ZnCsP (space group P-6m2, No. 187) by DFT-LDA (remark: without LO-TO splitting) → top zone-centre optical mode 330 cm^-1
CaRbCO3F (space group P-6m2, No. 187) by r2SCAN meta-GGA (remark: without LO-TO splitting) → top zone-centre optical mode 1476 cm^-1